Calculated properties

Na (space group Im-3m) (-1% biaxial strain in the (110) plane) was studied in EAM (force field), where its energy difference ΔE with respect to the unstrained lattice equals 0.370 meV atom⁻¹ and its average in-plane stress (tensile positive) equals -0.153 GPa.
PtAuSn3Sb3 (space group P-1, #2) was studied in DFT-r2SCAN, where its D_calc equals 8.58 g/cm^3, its energy relative to the most stable decomposition products equals -13 meV atom⁻¹, its energy of cohesion equals 3.56 eV atom⁻¹ and its density of states at the Fermi energy equals 0.10 per eV per atom.
LiBiZrF8 (space group I-4) was studied in DFT-r2SCAN, where its magnetic moment per atom equals 0.00 μB per atom.
PbInBr3 (space group R-3, #148) was studied in BEEF-vdW, where its D_calc equals 4.45 g/cm^3.
Ca2PtZn (space group Pmc21) was studied in DFT-r2SCAN, where its average volume per atom equals 24.3 A^3/atom.
Within DFT-PBE, Pb2OF2 (space group P4_2/nmc, #137) is found to have a D_calc of 7.52 g/cm^3, an energy relative to the most stable decomposition products of -12 meV atom⁻¹ and an energy of cohesion of 4.14 eV atom⁻¹. In the lab, it shows a density of 8.16 g/cm³ (single crystal, measured density).
CaMg2Bi2 (space group P-3m1, #164) (at 2 GPa) was studied in PET-OMAD-S (machine-learned potential), where its Voigt–Reuss–Hill shear modulus equals 26.88 GPa, its aggregate Young's modulus Y (VRH) equals 67.45 GPa, its elastic stiffness c11 equals 83.61 GPa, its elastic stiffness c12 equals 32.46 GPa, its elastic stiffness c13 equals 27.61 GPa and its elastic stiffness c33 equals 72.04 GPa.
Within DFT-PBE, Zr6Co2Cu (space group I4/mcm, #140) is found to have an average volume per atom of 18.6 A^3/atom.
Within DFT-PBEsol, lithium metaborate (LiBO2) (space group P2_1/c, #14) is found to have a PBEsol orientation-averaged coefficient of linear thermal expansion α at 300 K in the full quasiharmonic approximation of 17.2 ×10⁻⁶ K⁻¹ and an absolute ratio of negative- to positive-Grüneisen mode contributions to thermal expansion at 300 K (PBEsol) of 5 %.
In3BP4 (space group P-43m, #215) was studied in DFT-HSE06, where its theoretical energy band gap equals 1.14 eV.
K4CdSb2 (space group R-3m, #166) was studied in DFT-PBEsol (remark: doubtful), where its harmonic mean of the directional hole effective masses equals 1.478 m_e.
Li2TaNbO6 (space group R3, #146) (+2% biaxial strain in the (0001) plane, other dimensions held) was studied in GLLB-SC, where its harmonic mean of the directional hole effective masses equals 2.469 m_e.
Within r2SCAN fit to orders, Monte Carlo, alpha-manganese(IV) oxide (transition: Néel) is found to have a T_N from exchange constants fitted to spin-configuration energies of 95 K. In experiments on it, the Néel temperature is 24.5 K (α, bulk).
Within the RPA on formation and cohesion (on PBEsol's orbitals), Nb2Si (space group I4/mcm, #140) is found to have a random-phase-approximation (RPA) formation energy of -0.59 eV atom⁻¹.
LuCuSe2 (space group P3m1, #156) was studied in DFT-PBE, where its D_calc equals 7.25 g/cm^3, its energy relative to the most stable decomposition products equals 17 meV atom⁻¹ and its energy of cohesion equals 4.39 eV atom⁻¹. When LuCuSe2 (trigonal, P-3) is measured, the density is 7.35 g/cm³ (X-ray).
TiMo (space group Pm-3m, #221) was studied in PBEsol with the coupling to phonons, where its γ equals 23.50 mJ/(mol K²).